Calculated properties

Calculations on ScAuIn5 (P4/mmm, #123) with BEEF-vdW yield a volume of the conventional unit cell of 175.8 Å³ and a number of atoms in the cell of 7.

Calculations on CsLaTe2 (C2/m) with r²SCAN+rVV10 yield a volume of the conventional unit cell of 1021 Å³ and a number of atoms in the cell of 24.

Calculations on K2RhO2F (P-3m1, #164) with r²SCAN yield a volume of the conventional unit cell (6 atoms) of 83.33 Å³.

Calculations on Li3Ba2SrP3 (R32) with GGA-PBEsol yield a volume of the conventional unit cell (hexagonal axes) of 636.4 Å³ and a number of atoms in the cell of 27.

With r²SCAN+U, we obtain for Cu2V2O7 (C2/c) a volume of the conventional unit cell of 528.9 Å³, a number of atoms in the cell of 44 and a volume per atom of 12.02 Å³.

Calculations on Fe5B2S (I4/mcm, #140) with r²SCAN yield a volume of the conventional unit cell (32 atoms) of 317.4 Å³.

Calculations on LuTiO3 (Pnma) with r²SCAN+U yield a volume of the conventional unit cell (20 atoms) of 225.6 Å³.

With r²SCAN, we obtain for CaSnF6 (Fm-3m, #225) a volume of the conventional unit cell of 602.3 Å³ and a number of formula units Z of 4.